Calculated properties

- Nd6 S8 Tm1 in Fm-3m: r2SCAN cell volume V 1504 Å³, number of atoms in the cell 60, volume per atom 25.06 Å³
- Mg2ZnO3 in Cmc21: LDA cell volume V (Z = 4) 277.7 Å³, volume per atom 11.57 Å³
- C11H9NO4 in P21: r2SCAN+rVV10 cell volume V 467.5 Å³, number of atoms in the cell 50, volume per atom 9.350 Å³
- Cd1 Hg3 Se2 Te2 in R3m: r2SCAN cell volume V (hexagonal axes) 776.0 Å³, number of formula units Z 3
- TaWMo3S10 in Cm: rVV10 cell volume V 560.2 Å³, number of formula units Z 2
- Ge16 In4 Li12 Mg1 Zn12 in I-43m: r2SCAN cell volume V 1699 Å³, number of atoms in the cell 90
- Bi1 Ru4 Sc3 in Im-3m: r2SCAN+rVV10 cell volume V 262.6 Å³, number of formula units Z 2
- Pt1 Se1 Sn1 in Pca21: r2SCAN+rVV10 cell volume V 248.9 Å³, number of atoms in the cell 12
- Ga1 Hf2 Mn3 in P63/mmc: r2SCAN cell volume V 196.3 Å³, number of formula units Z 2
- Al1 B2 N3 in P3m1: LDA cell volume V (12 atoms) 86.76 Å³, volume per atom 7.230 Å³
- Al1 Se4 W1 in C2/m: r2SCAN cell volume V (24 atoms) 521.9 Å³
- Mo1 Pd1 V1 W1 in P4/nmm: PBEsol cell volume V 117.5 Å³, number of atoms in the cell 8
- Al3 Ga1 N4 in Cm: PET-OMAD-S (machine-learned potential) cell volume V 171.2 Å³, number of formula units Z 2, volume per atom 10.70 Å³
- Dy1 K3 Pr2 S6 in C2/m: r2SCAN+rVV10 cell volume V (Z = 2) 649.9 Å³
- β-MnO2 in P42/mnm: MACE-MPA-0 (machine-learned potential) cell volume V (6 atoms) 58.69 Å³, volume per atom 9.782 Å³
- C1 Mn1 Ti1 V1 in I4mm: r2SCAN cell volume V 94.56 Å³, number of atoms in the cell 8